{"compound": "Ba3SnO4", "space_group": "Pmn21", "system": "electrons", "method": "r²SCAN with spin–orbit coupling", "absolute Seebeck coefficient S(T = 300 K) at doping level N = 1e+18 cm⁻³ [μV K⁻¹]": -539, "absolute Seebeck coefficient S(T = 300 K) at doping level N = 1e+19 cm⁻³ [μV K⁻¹]": -344, "absolute Seebeck coefficient S(T = 300 K) at doping level N = 1e+20 cm⁻³ [μV K⁻¹]": -172, "absolute Seebeck coefficient S(T = 300 K) at doping level N = 1e+21 cm⁻³ [μV K⁻¹]": -61}
{"compound": "Ba3PdAl10O20", "space_group": "C2/m", "system": "n-type conduction", "method": "r²SCAN with spin–orbit coupling", "remark": "The electrons are so heavy that they may hop rather than move in bands, which the calculation assumes", "maximum PF/τ at room temperature [×10¹⁰ W/(m K² s)]": 0.57, "maximum PF/τ at 600 K [×10¹⁰ W/(m K² s)]": 0.36, "maximum PF/τ at 900 K [×10¹⁰ W/(m K² s)]": 0.45}
{"compound": "Mg3CdO4(110) surface", "space_group": "Pmn2_1", "system": "top layer CdO, then MgO", "method": "DFT-r2SCAN", "Δz of surface O (positive away from the slab center) [angstrom]": -0.10, "Δz of surface Cd (positive away from the slab center) [angstrom]": -0.15}
{"compound": "PtAu3Sn6", "space_group": "P2_1/c", "method": "DFT-r2SCAN", "volume [Å³ per atom]": 23.8}